Calculated properties

According to G0W0+BSE, LiNbO3-type ZnSnO3 (R3c) has a refractive index n at 589 nm with electron-hole interaction of 2.119.